crystal, symmetry, case, functional, remark, result
monoclinic Sc2AlIn3Se6, "Cm, No. 8", -, HSE06 hybrid DFT, -, formation energy -1.1 eV per atom
monoclinic KCuPO4·H2O, "P21/c, No. 14", -, r2SCAN+U, -, T_N 14 K; magnetic transition temperature (MFA) 60 K; Weiss temperature -61 K; bandwidth of the spin-wave dispersion 31 meV; spin-wave velocity along the fastest direction 14 km s⁻¹
ScS(100)/BeO(10-10) junction, -, -, r2SCAN+rVV10, -, shortest interatomic distance across the interface 2.39 Å; interface dipole -0.04 eV
Na2PdP2O7, C2/c, "N on O's site, site 4e at 0 0.53 0.25", r2SCAN with HSE06 band edges, further charges may be stable, no. of unpaired electrons for defect charge 0 1; no. of unpaired electrons for defect charge -1 0.00
PAt3, R-3, -, PET-MAD-S 1.6+D3(BJ) (machine-learned potential), doubtful: it relaxed to a cell whose proportions differ from the given one's by over 8%, VRH shear modulus G 5.97 GPa; Young's modulus (Voigt–Reuss–Hill average) 14.48 GPa; elastic stiffness c11 19.28 GPa; elastic stiffness c12 4.50 GPa; elastic stiffness c13 3.38 GPa; elastic stiffness c33 15.25 GPa
CdAl4Sb4S, R3m, electrons, HSE06+SOC, -, thermoelectric power (TEP) at 900 K with doping of 1e+18 per cubic centimetre -444 μV/K; thermoelectric power (TEP) at 900 K with doping of 1e+19 per cubic centimetre -254 μV/K; thermoelectric power (TEP) at 900 K with doping of 1e+20 per cubic centimetre -121 μV/K
orthorhombic Mg2HgCdS4, "Pmn21, No. 31", temperature: 300, Boltzmann equation in r2SCAN, -, "average κ_L at 300 K (BTE, r2SCAN) 2.92 W/m·K; mean phonon Γ/ω (r2SCAN, 300 K) 2.3 %; relative coherence contribution to the lattice thermal conductivity at 300 K (BTE, r2SCAN) 4.89 %"
tetragonal CrTaF6, "I4/mmm, No. 139", "(112) face, terminated by a half-occupied layer of F over F, from the bulk band edges", r2SCAN meta-GGA, -, E_vac − E_VBM 4.1 eV